Computed values

- Bi4TeS5 (#12): HSE06 with spin-orbit coupling signed inversion gap at the HSE06 level (positive if normal, negative if inverted) 0.30 eV, bandgap calculated using HSE06 with SOC 0.30 eV, topologically nontrivial band gap calculated with HSE06 0.00 eV